Zr₅Fe₄Zn [P4/mmm] by r2SCAN meta-GGA => average Bader volume of Zr 14.9 Å³, average Bader volume of Fe 18.3 Å³, average Bader volume of Zn 19.6 Å³
AgTi₄(PO₄)₆ [P1̄] by r2SCAN meta-GGA => average Bader volume of Ag 17.9 Å³, average Bader volume of Ti 6.8 Å³, average Bader volume of P 2.8 Å³, average Bader volume of O 15.5 Å³